Calculations on MnCo₅P (space group P4/mmm, No. 123) with HSE06 (remark: doubtful) yield a unit cell volume (Z = 1) of 88.38 Å³.
Calculations on CsY₆Ni₄Bi₅Te₂ (space group R3̄m, No. 166) with r2SCAN+rVV10 yield a unit cell volume (hexagonal axes, Z = 3) of 1455 Å³.
With PBEsol, we obtain for ZrPbO₄ (space group Cmmm, No. 65) a conventional cell volume of 160.9 Å³ and a number of atoms in the cell of 12.
Calculations on Cd3SeTe2 (space group C222) with PET-OMAD-S (machine-learned potential) yield a unit-cell volume of 342.2 Å³ and a number of atoms in the cell of 12.
With r2SCAN, we obtain for CsRh₂O₄ (space group Pmmn, No. 59) a unit cell volume of 451.1 Å³ and a number of atoms in the cell of 28.
With HSE06, we obtain for GeS2 (space group C2) a volume of the conventional unit cell (48 atoms) of 2343 Å³.
With rVV10, we obtain for Hf2TiS2Se4 (space group P-1) a volume of the unit cell (Z = 1) of 214.0 Å³ and a volume per atom of 23.78 Å³.
With r2SCAN, we obtain for Li₂USe₃ (space group C2/m, No. 12) a conventional cell volume (24 atoms) of 551.8 Å³.
Calculations on tetragonal TlSe with r2SCAN yield a volume of the unit cell (Z = 8) of 470.0 Å³.
With r2SCAN, we obtain for CaCu₂ (space group Imma, No. 74) a volume of the unit cell (Z = 4) of 218.3 Å³.
With HSE06+D3, we obtain for C₅H₅NO₃S (space group P2₁/c, No. 14) a cell volume V of 582.2 Å³, a number of formula units Z of 4 and a volume per atom of 9.704 Å³.
Calculations on MgSiF₆ (space group Fm3̄m, No. 225) with r2SCAN+D4 yield a volume of the conventional unit cell (32 atoms) of 389.2 Å³.
With HSEsol+SOC, we obtain for Sr₅Mg (space group P6̄m2, No. 187) a unit cell volume (6 atoms) of 301.1 Å³ and a volume per atom of 50.18 Å³.
Calculations on ordered ZrTa₂.₅Nb₀.₅O₆ (space group P1, No. 1) with r2SCAN yield a cell volume of 280.0 Å³ and a number of atoms in the cell of 20.
With PET-MAD-S 1.6 (machine-learned potential), we obtain for Sc₄ZrZn (space group P4/mmm, No. 123) a unit cell volume (6 atoms) of 137.0 Å³ and a volume per atom of 22.83 Å³.
Calculations on 3R-Lu₂CCl₂ with r2SCAN+D4 yield a volume of the conventional unit cell (hexagonal axes, 15 atoms) of 305.1 Å³.